DFT results

According to r2SCAN, Y2Co2Ga [C2/c] (remark: metallic, and in good metals electrons carry most of the heat) has a bulk-to-shear modulus ratio of 2.58, a longitudinal sound velocity vL of 4.40 km s⁻¹, a vt of 2.22 km s⁻¹, an average sound speed v_avg of 2.49 km s⁻¹, a Debye temperature (ΘD) of 281 K and a minimum lattice thermal conductivity of 0.70 W/(m K).